Compound  Symmetry  System  Method  Remark  Result
In4HgI2Br2  C2/m, #12  -  r2SCAN+rVV10  -  mean Bader basin volume (Hg) 33.8 Å³; mean Bader basin volume (In) 26.8 Å³; mean Bader basin volume (I) 44.0 Å³; mean Bader basin volume (Br) 37.0 Å³
alpha-V2Cu3O8(001) slab  -  terminated by O over O and Cu  r2SCAN meta-GGA  -  calculated gap at face 0.73 eV
Bi4Ta2O11  P-1  -  r2SCAN shifted to the HSE06 gap with spin–orbit coupling  -  refractive index at 589 nm (at 32° from c) 2.44; refractive index at 589 nm (at 4° from b) 2.47; refractive index at 589 nm (at 32° from a) 2.48
BiSb  Fm-3m  -  r2SCAN+rVV10  -  shear modulus 30 GPa; Young's modulus 78 GPa
P4/nmm LaCuOS(001) on R-3 ZnPtF6(11-20)  -  -  r2SCAN+rVV10  -  shortest distance across 1.98 Å
a-Ti-Zr-O (cation ratio Ti:Zr = 60:40)  -  -  r2SCAN+rVV10  a learned potential made the glass  Cahill-Pohl minimum thermal conductivity at 300 K 1.2 W/(m K); Cahill-Pohl minimum thermal conductivity at high temperature 1.4 W/(m K); longitudinal speed of sound 6.39 km/s; transverse speed of sound 3.29 km/s
Mo2W2PdPt7  Pmm2  +1.5% biaxial strain in the (001) plane  EAM (force field)  -  volume 16.0 Å³ per atom
amorphous sodium aluminum silicon magnesium oxide (Al/(Na+Al+Si+Mg) = 0.31, Si/(Na+Al+Si+Mg) = 0.2, Mg/(Na+Al+Si+Mg) = 0.15)  -  -  r2SCAN+rVV10  a learned potential made the glass  electronic dielectric constant 2.41; static dielectric constant 7.15
Zn4Cu3Pd  P4/mmm, #123  -  r2SCAN meta-GGA  -  calculated band gap 0.00 eV
La6PuO12  R-3  -  r2SCAN shifted to the HSE06 gap  -  refractive index at long wavelengths 2.02; electronic permittivity 4.07; refractive index at 589 nm 2.07; birefringence at long wavelengths 0.050; birefringence at 589 nm 0.057; Abbe number 26
ZnCdO2  Pna21, #33  Cd_i center  HSE06 hybrid DFT  further charges may be stable  transition level above valence band (+2/+1) 1.53 eV; transition level below conduction band (+2/+1) 0.07 eV; transition level above valence band (+1/0) 1.58 eV; transition level below conduction band (+1/0) 0.02 eV
BS2  P21/c  -  r2SCAN and r2SCAN+rVV10  -  electronic permittivity 4.27; ionic permittivity 0.36; refractive index 2.07; birefringence 0.704; reflectance below the gap 0.121; electronic polarisability 7.60 Å³ per formula unit